formula, space group, theory, remark, result
HfNiIr6, #123, r2SCAN meta-GGA, -, cell volume V (8 atoms) 115.6 Å³; volume per atom 14.45 Å³
K4InNp3Se8, #166, r²SCAN+rVV10, -, "cell volume (hexagonal axes, Z = 3) 1424 Å³; volume per atom 29.66 Å³"
Zn3Mn, #221, DFT (PBEsol), not the ground state, unit cell volume 52.00 Å³; number of atoms in the cell 4; volume per atom 13.00 Å³
zinc-blende SnSi, -, DFT (PBE), -, unit cell volume 225.6 Å³; number of formula units Z 4
Mg3TiO2N2, #42, r²SCAN+rVV10, -, cell volume V (Z = 4) 308.5 Å³; volume per atom 9.640 Å³
C8H7SbO2, P21, rVV10, -, cell volume 418.9 Å³; number of formula units Z 2
MgCu2SiTe3Se, #8, HSE06 hybrid DFT, -, volume of the conventional unit cell (16 atoms) 423.9 Å³; volume per atom 26.49 Å³
La3Pd2Sn4, #12, r2SCAN meta-GGA, -, cell volume V 479.9 Å³; number of formula units Z 2; volume per atom 26.66 Å³